tetragonal Tl$_{2}$NiBr$_{4}$ (space group P4/mmm) by HSE06 -> lattice constant a 7.492 Å, lattice constant c 4.442 Å, density 5.243 g/cm³, mean distance to the nearest neighbour 2.665 Å, mean distance from Ni to its 4 nearest neighbours 2.343 Å
tetragonal SrCa$_{2}$YRh (space group P4/mmm) by r²SCAN -> nearest neighbours (Y–Rh) 2.69 Å, nearest neighbours (Ca–Rh) 2.86 Å, nearest neighbours (Sr–Ca) 3.92 Å
triclinic Ag$_{3}$ZnIn (space group P-1) by r²SCAN -> states at the Fermi level 0.23 per eV per atom
orthorhombic CsIn$_{2}$CrCl$_{6}$ (space group Pmn2$_{1}$) by r²SCAN+U+rVV10 -> mean Bader charge (Cs) 0.86 e, mean Bader charge (In) 0.78 e, mean Bader charge (Cr) 1.66 e, mean Bader charge (Cl) -0.68 e
cubic YbHg (space group Pm-3m) by r²SCAN -> states at the Fermi level 0.94 per eV per atom
cinnabar mercury telluride, sheared by +2.4% between the [11-20] and [0001] axes by optB88-vdW -> lowest optical phonon at the zone centre (negative if imaginary) 22.83 cm⁻¹
ZnIn4P4S (space group R3m) by r²SCAN -> powder d 45.2 pm/V, largest d with pump and harmonic polarised alike 72.1 pm/V, Miller ratio 0.099 pm/V
δ-AuSn (space group P63/mmc), +1.2% biaxial strain in the (0001) plane by PBEsol (remark: without LO-TO splitting) -> highest zone-center phonon frequency 168 cm⁻¹
monoclinic C$_{11}$H$_{8}$BrN$_{3}$O$_{3}$ (space group P2$_{1}$) by r²SCAN+rVV10 -> formation energy -0.07 eV per atom
triclinic BaAu$_{2}$SiSeS$_{3}$ (space group P1) by r²SCAN+rVV10 -> shear modulus 12.1 GPa, Young's modulus 32.7 GPa, Poisson ratio 0.35, density 6.16 g/cm³, hydrostatic bulk modulus 35.1 GPa, universal anisotropy index 2.1
NbCr2 on ZnO(000-1) by r²SCAN -> interface energy -1.17 J/m²
tetragonal Co$_{6}$InSb (space group P4/mmm) by HSE12s -> calculated band gap 0.00 eV
orthorhombic Cs(NH$_{3}$)NH$_{2}$ (space group Pnma), substitutional barium impurity at the cesium site ($\mathrm{Ba_{Cs}}$) by r²SCAN with HSE06 band edges (remark: further charges may be stable) -> transition level above valence band (+1/0) 3.81 eV, transition level below conduction band (+1/0) 0.12 eV
Se$_{0.44}$Ge$_{0.33}$Si$_{0.17}$Ga$_{0.06}$ glass by HSE06 (remark: a learned potential made the glass) -> calculated gap without tail states 1.95 eV
Cd(0001) on N-ended TaN(10−12) (tungsten carbide structure) by r²SCAN+rVV10 -> work of separation 0.98 J/m², work of adhesion (at most twice the metal's surface energy) 0.92 J/m², contact angle 0 degrees, spacing 1.99 Å
tetragonal Zr$_{2}$VAl (space group P4/mmm) by r²SCAN -> site moments (Zr) -0.09 μB, site moments (V) 1.95 μB
rhombohedral FeNiF$_{6}$ (space group R-3), at 2 GPa by SevenNet-0 (machine-learned potential) -> volume 12.2 Å³ per atom
CaO2 (space group C2/c) by r²SCAN -> mean electron effective mass 0.98 electron masses
tetragonal Y$_{2}$Ru$_{5}$InB$_{2}$ (space group P4/mbm) by r²SCAN -> plasma frequency 3.51 eV, rms Fermi velocity 2.89 ×10⁵ m/s, resistivity times mean free path 13.6 ×10⁻¹⁶ Ω m², lowest plasma frequency 2.52 eV, highest plasma frequency 4.92 eV, resistivity times mean free path along best axis 7.88 ×10⁻¹⁶ Ω m²
perovskite potassium magnesium fluoride by PET-OMAD-S (machine-learned potential) -> bulk modulus 72 GPa [experiment: bulk modulus = 75 GPa (cubic perovskite, adiabatic)]
monoclinic Fe$_{2}$Ni$_{5}$Rh$_{5}$ (space group C2/m) by r²SCAN -> resistivity times mean free path along worst axis 14.2 ×10⁻¹⁶ Ω m², spin polarisation of current 42 %
monoclinic antimony phosphate (space group P2$_{1}$/m), substitutional nitrogen impurity at the oxygen site ($\mathrm{N_{O}}$), 2e Wyckoff site, (x, y, z) = (0.83, 0.25, 0.33) by r²SCAN+rVV10 with HSE06 band edges -> zero phonon line (electron capture at charge 0) 3.98 eV
tetragonal Pt$_{6}$SnSb (space group P4/mmm) by r²SCAN -> reflectance (450 nm) 59 %, reflectance (550 nm) 63 %, reflectance (633 nm) 57 %, reflectance (650 nm) 57 %
orthorhombic MgNi$_{2}$O$_{3}$ (space group Immm), (101) surface plane, NiO-terminated, with MgO beneath, from the bulk band edges by HSE06 -> surface ionization energy 6.05 eV